Task: estimate the DFT (PBEsol) result for PtNi₃SiGe₃ [Pm].
Answer: volume of the unit cell (Z = 1) 108.8 Å³

Q: What does DFT (PBEsol) give for SrAgCu₂ [R3m]?
A: The conventional cell volume (hexagonal axes, Z = 3) is 253.1 Å³.

Task: estimate the DFT (r2SCAN) result for RuIrO₄ [Cmmm].
Answer: cell volume (12 atoms) 126.4 Å³ and volume per atom 10.53 Å³

Task: estimate the r2SCAN+U result for KAgVF₇ [Imma].
Answer: unit-cell volume 701.2 Å³ and number of atoms in the cell 40